Computed values

We ran HSE06 on CrV3Se6 [R3] and found that its computed lowest direct bandgap is 0.23 eV.

We ran r2SCAN+rVV10 on Cl6LaPu [P-6, #174] and found that its computed lowest direct bandgap is 0.90 eV.

We ran r2SCAN on AlCrFeHf [F-43m, #216] and found that its computed lowest direct bandgap is 1.10 eV and its computed SOC-corrected band gap is 0.89 eV.

We ran HSE06 on Ca2N3Nb [Cmce, #64] and found that its computed lowest direct bandgap is 2.80 eV and its computed SOC-corrected band gap is 2.80 eV.

Experimentally, AlCuS2 (I-42d) has a band gap of 3.45 eV. Experimentally, AlCuS2 (chalcopyrite, I-42d) has a density of 3.47 g/cm³. When AlCuS2 [P4_12_12, #92] is calculated with HSE06, the computed lowest direct bandgap is 3.25 eV, the calculated density is 3.28 g cm⁻³ and the energy relative to the most stable decomposition products is 51 meV atom⁻¹.

We ran HSE06 on C12H12F4O8Zn [P-1, #2] and found that its computed lowest direct bandgap is 4.35 eV and its computed SOC-corrected band gap is 4.33 eV.

When Ba2GeP2 [P2_1/c, #14] is calculated with HSE06, the computed lowest direct bandgap is 1.18 eV and the computed SOC-corrected band gap is 0.94 eV.

We ran r2SCAN+rVV10 on B2Cs2S7 [C2/c, #15] and found that its computed lowest direct bandgap is 3.07 eV.

We ran HSE06 on CrSnMoO6 [P42nm] and found that its computed lowest direct bandgap is 1.89 eV.

We ran r2SCAN on CrLaO6Pt [P-31c, #163] and found that its computed lowest direct bandgap is 0.40 eV and its computed SOC-corrected band gap is 0.13 eV.

When Mg2(CH2O2N)(BO3) [C2, #5] is calculated with HSE06, the computed lowest direct bandgap is 6.28 eV.

When GdH2I4La [P-6m2, #187] is calculated with HSE06, the computed lowest direct bandgap is 3.76 eV and the computed SOC-corrected band gap is 3.40 eV.

We ran HSE06 on CuLiSn2Te3 [R3m, #160] and found that its computed lowest direct bandgap is 0.70 eV and its calculated density is 5.98 g cm⁻³.

As measured, MnF2 (rutile, P42/mnm) has a band gap of 9.0 eV. When MnF2 [Pa-3] is calculated with r2SCAN+U, the computed lowest direct bandgap is 3.55 eV.

We ran r2SCAN+rVV10 on Cl6Cu2InK [R-3, #148] and found that its computed lowest direct bandgap is 1.63 eV.

When C18H16N14O2Zn [P-1, #2] is calculated with HSE06, the computed lowest direct bandgap is 4.03 eV and the computed SOC-corrected band gap is 4.00 eV.